Simulation summary

B1 Ir6 Zr2 (Fm-3m, #225), (1 1 1) surface, 9.3 Å film | HSE | work function Φ 5.4 eV
B1 Ge1 O5 P1 (P212121, #19), no spin | r2SCAN+rVV10 | calculated band gap E_g 4.9 eV
cobaltite (CoAsS) | HSE | calculated minimum direct band gap 2.12 eV | calculated electronic band gap E_g with SOC included 1.76 eV; vs expt.: band gap 0.6 eV (cobaltite, 298 K)
Ag1 Ca1 Ga2 (Cmcm, #63) | r²SCAN | spectral extent of optical hyperbolicity 0.00 eV | ⟨ε_2^inter⟩ (800–2500 nm) 35
Al2 Co1 Ir1 (P4/mmm, #123), +1% biaxial strain in the (001) plane | HSE | calculated band gap E_g 0.0 eV
Mg1 P2 Zn2 (P-3m1, #164) | r2SCAN with spin–orbit coupling (remark: The undoped crystal's own electrons and holes change the coefficient by 10 μV/K or more up to 10¹⁸ per cm³ at 900 K, and the second set's often at heavier doping and lower temperature too. Those values hang on the gap, and on giving electrons and holes the same relaxation time. r2SCAN usually makes a gap too narrow. HSE06 gives these bands a gap of 1.22 eV) | S (undoped, τ ∝ 1/DOS, 600 K) -628 uV/K | S (undoped, τ ∝ 1/DOS, 900 K) -406 uV/K
KHC3O2 (P21/c, #14) | r²SCAN (remark: without LO-TO splitting) | maximum zone-center phonon frequency (no LO-TO splitting) 3120 cm^-1
clinopyroxene CaMgGe2O6, at 600 K | r²SCAN | single-grain lattice thermal conductivity κ_l (a axis, 100 nm grain) 2.4 W/m-K | lattice thermal conductivity κ_L of an individual 100 nm crystallite along the b axis 2.1 W/m-K | lattice thermal conductivity along the c axis within a single 100 nm grain 3.4 W/m-K